First-principles data

When strontium bromapatite (Sr5(PO4)3Br) is calculated with DFT (r2SCAN), the net magnetization is 0.00 μ_B/atom. When Cs12Au2S5 [Imm2] is calculated with DFT-PBE, the net magnetization is 0.00 μ_B/atom. We ran DFT-PBE on Ge2 Ir3 Lu1 [P6/mmm, No. 191] and found that its net magnetization is 0.00 μ_B/atom. We ran DFT (r2SCAN) on As1 Mn3 Sb2 [Cmcm, No. 63] and found that its net magnetization is 1.85 μ_B/atom. When As2 Ba1 Rh3 [P6/mmm, No. 191] is calculated with DFT (r2SCAN), the net magnetization is 0.00 μ_B/atom. When VBr3 [Fddd] is calculated with r2SCAN+U+rVV10, the net magnetization is 0.00 μ_B/atom. We ran r2SCAN+U on Ca2 Cr1 O6 V1 [P2_1, No. 4] and found that its net magnetization is 0.00 μ_B/atom. We ran DFT (r2SCAN) on Zn2PbSb2 [I4cm] and found that its net magnetization is 0.00 μ_B/atom.